crystal	space group	theory	result
cubic Ta7CuC8	Fm-3m, #225	r²SCAN	energy of formation -0.40 eV per atom
H-LaBO3	P21/m	r²SCAN	strongest infrared line 1261 cm-1; strongest infrared line's intensity 1427 km/mol; total infrared intensity 4458 km/mol; highest polar longitudinal frequency 1384 cm-1
delafossite AgScO2	-	r2SCAN shifted to the HSE06 gap	refractive index at long wavelengths 2.22; electronic permittivity 4.94; refractive index at 589 nm 2.31; birefringence at long wavelengths 0.096; birefringence at 589 nm 0.125; Abbe number 18
Mg2Zn3S4Te	R3m	HSE06	lowest optical phonon at the zone centre (negative if imaginary) 30.89 cm⁻¹